Computed values

Crystal; Symmetry; Theory; Result
NiGe3P4; I-42m; DFT-r2SCAN; "mean phonon frequency (Ni) 213 cm-1; mean phonon frequency (Ge) 189 cm-1; mean phonon frequency (P) 319 cm-1"
thallium gallium telluride (TlGaTe2); I4/mcm; r2SCAN+rVV10; "mean phonon frequency (Tl) 38 cm-1; mean phonon frequency (Ga) 156 cm-1; mean phonon frequency (Te) 96 cm-1"
GdScS3; Pnma; DFT-r2SCAN; "mean phonon frequency (Gd) 94 cm-1; mean phonon frequency (Sc) 220 cm-1; mean phonon frequency (S) 231 cm-1"
BiNF3; C2/c; r2SCAN+rVV10; "mean phonon frequency (Bi) 105 cm-1; mean phonon frequency (N) 483 cm-1; mean phonon frequency (F) 264 cm-1"
LaAu2Si2; I4/mmm; DFT-r2SCAN; "mean phonon frequency (La) 109 cm-1; mean phonon frequency (Au) 69 cm-1; mean phonon frequency (Si) 266 cm-1"
BaZn2Sn2; P4/nmm; DFT-r2SCAN; "mean phonon frequency (Ba) 82 cm-1; mean phonon frequency (Zn) 115 cm-1; mean phonon frequency (Sn) 103 cm-1"
FePS; Pmn2_1; DFT-r2SCAN; "mean phonon frequency (Fe) 275 cm-1; mean phonon frequency (P) 337 cm-1; mean phonon frequency (S) 337 cm-1"
Tl2Hg3S4; C2/c; r2SCAN+rVV10; "mean phonon frequency (Tl) 47 cm-1; mean phonon frequency (Hg) 66 cm-1; mean phonon frequency (S) 215 cm-1"
RhTaO4; I4_1md; DFT-r2SCAN; "mean phonon frequency (Rh) 251 cm-1; mean phonon frequency (Ta) 164 cm-1; mean phonon frequency (O) 484 cm-1"
TlRe3Se4Cl2; P-1; r2SCAN+rVV10; "mean phonon frequency (Tl) 37 cm-1; mean phonon frequency (Re) 200 cm-1; mean phonon frequency (Se) 181 cm-1; mean phonon frequency (Cl) 180 cm-1"
NdCrGe3; P6_3/mmc; DFT-r2SCAN; "mean phonon frequency 155 cm-1; Debye temperature of the mean phonon frequency 296 K; widest phonon gap 8 cm-1; zero point energy 28.7 meV/atom; isochoric specific heat at 298 K 0.286 J/(g K)"
K4Fe2O5; P2_1/c; r2SCAN+U; "mean phonon frequency (K) 140 cm-1; mean phonon frequency (Fe) 272 cm-1; mean phonon frequency (O) 364 cm-1"